Formula	Symmetry	Functional	Result
HfTaB2	#38	rev-vdW-DF2	unit cell volume 96.03 Å³; number of atoms in the cell 8
La8Se	P-62m	PET-OMAD-S (machine-learned potential)	unit cell volume 292.3 Å³; number of formula units Z 1
Sc2C	#166	DFT-LDA	volume of the unit cell (hexagonal axes, 9 atoms) 151.2 Å³
Nb3S2	#139	HSE06+D3(BJ)	conventional cell volume 154.4 Å³; number of atoms in the cell 10
SrCaOs4As4	Cmmm	r2SCAN meta-GGA	volume of the unit cell (20 atoms) 387.0 Å³
NbNiSe2	P21/c	r²SCAN+rVV10	volume of the unit cell 310.1 Å³; number of formula units Z 4; volume per atom 19.38 Å³
Ta6NbPt	#38	r2SCAN meta-GGA	unit cell volume (Z = 2) 279.7 Å³; volume per atom 17.48 Å³
In2AsBi	#122	SevenNet-0 (machine-learned potential)	unit cell volume (Z = 4) 553.6 Å³